Calculated properties

rhombohedral molybdic oxide (R3c, no. 161) by HSE06 → calculated band gap 3.7 eV; vs observed: MoO3 (Pnma): optical gap 3.05 eV (approximate)
Sr5Al (R32) by HSE06 → calculated band gap 0.0 eV
Hf4Se7Te (P3m1), -4.5% biaxial strain in the (0001) plane, other dimensions held by HSE06+D3(BJ) → calculated band gap 0.0 eV
double perovskite La2CuIrO6 (P2_1/c, no. 14) by HSE06 → calculated band gap 0.9 eV
monoclinic Hf2Mn (C2/m, no. 12), lattice fixed to that of Hf2Mo by HSE06 → calculated band gap 0.0 eV
orthorhombic ScPt2Ga (Cmcm, no. 63) by HSE03 → calculated band gap 0.0 eV
W2Co3Ni3 (R32), +2.25% biaxial strain in the (0001) plane by PBEsol → calculated band gap 0.0 eV
monoclinic Mg16Ge16Sb31N (P2, no. 3) by HSEsol → calculated band gap 0.6 eV
tetragonal SnSi2 (I-4m2, no. 119), at 2 GPa by HSE06 → calculated band gap 0.8 eV
monoclinic Bi5Fe2O12 (C2/m, no. 12) by HSE06 → calculated band gap 0.6 eV
orthorhombic manganese(III) metaphosphate (P2_12_12_1, no. 19) by HSE06 → calculated band gap 3.6 eV
orthorhombic LiTlPaS3 (Cmcm, no. 63) by HSE06 → calculated band gap 2.3 eV
monoclinic Na2CdGe2Se6 (Cc, no. 9), using the r2SCAN-rVV10 relaxed structure by PBE0 → calculated band gap 3.1 eV
tetragonal potassium metagallate (I-42d, no. 122) by r²SCAN → calculated band gap 3.8 eV
rhombohedral Mg2Cd3Se5 (R-3m, no. 166), sheared by +5.4% between the [1-100] and [11-20] axes by r²SCAN → calculated band gap 0.6 eV
hexagonal FeAl6Ge2 (P-62m, no. 189) by r²SCAN → calculated band gap 0.0 eV
AgPd(IO3)3 (P-1), on the r2SCAN structure by r2SCAN0 → calculated band gap 4.3 eV
tetragonal Al2PI2Br (I-42d, no. 122) by r²SCAN → calculated band gap 2.7 eV
trigonal Gd2O(CO3)2 (P321, no. 150) by HSE06 → calculated band gap 4.7 eV
orthorhombic Sr5Pb3O8 (Imm2, no. 44) by HSE06 → calculated band gap 2.1 eV
Sr2MnWO6 (P21/c) by LDA (remark: not the ground state) → calculated band gap 0.2 eV
trigonal Cr4Cd2CAs (P-3m1, no. 164) by HISS (remark: not the ground state; doubtful) → calculated band gap 0.0 eV
rhombohedral SnB2TiO6 (R-3, no. 148), (11-20) biaxial strain, ε = -1.6% by HLE17 → calculated band gap 1.8 eV
K2UMoO6 (I4/mmm) by HSE06 → calculated band gap 1.2 eV